Simulation summary

r2SCAN meta-GGA predicts that LaMgPdSi$_{2}$ [P4/nmm] has a calculated band gap of 0.0 eV.
r2SCAN+U shifted to the HSE06 gap gives Mg14ZnCrO16 [Pmmm] a refractive index at long wavelengths of 1.74, an electronic permittivity of 3.04, a refractive index at 589 nm of 1.78, a birefringence at long wavelengths of 0.062, a birefringence at 589 nm of 0.120 and an onset of direct absorption at 1 per μm of 2.91 eV.